Simulation summary

Task: estimate the r²SCAN+D4 result for SbPO3F2 [P1].
Answer: volume of the conventional unit cell (Z = 1) 103.4 Å³ and volume per atom 14.77 Å³

Task: estimate the DFT (r2SCAN) result for Ba₂Ti₃O₈ [C2/m].
Answer: unit cell volume 375.4 Å³, number of atoms in the cell 26 and volume per atom 14.44 Å³

Task: estimate the DFT (r2SCAN) result for tungsten mononitride [P6₃mc].
Answer: unit-cell volume 47.03 Å³ and number of formula units Z 2

Task: estimate the PET-MAD-S 1.6 (machine-learned potential) result for Ta₂NbW₃C₄ [Pm].
Answer: volume of the conventional unit cell (10 atoms) 121.4 Å³

Task: estimate the DFT (r2SCAN) result for YInAlGaO₆ [R3].
Answer: volume of the unit cell (hexagonal axes) 319.8 Å³, number of formula units Z 3 and volume per atom 10.66 Å³

Task: estimate the DFT (r2SCAN) result for ZrRuGe [Ima2].
Answer: unit cell volume (36 atoms) 593.6 Å³ and volume per atom 16.49 Å³

Q: What does PET-OMat-S (machine-learned potential) give for Hf₆ReGa₂ [P6̄2m]?
A: The volume of the conventional unit cell is 180.7 Å³ and the number of formula units Z is 1.

Q: What does DFT (PBE) give for Ca4GdO(BO3)3 [Cm]?
A: The cell volume V (Z = 2) is 461.9 Å³.

Task: estimate the PET-OMAD-S+D3(BJ) (machine-learned potential) result for molybdenum(IV) oxide [P6₃/mmc].
Answer: unit cell volume 66.80 Å³ and number of formula units Z 2

Task: estimate the DFT (r2SCAN) result for Na₂H(BH₄) [I4̄2d].
Answer: cell volume 351.4 Å³ and number of formula units Z 4

Task: estimate the hybrid DFT (HSE06) result for K₂Na₂SnO₄ [C2/m].
Answer: unit cell volume 287.1 Å³, number of atoms in the cell 18 and volume per atom 15.95 Å³

Q: What does r²SCAN+rVV10 give for HfIn [P4/mmm]?
A: The conventional cell volume (Z = 1) is 42.14 Å³.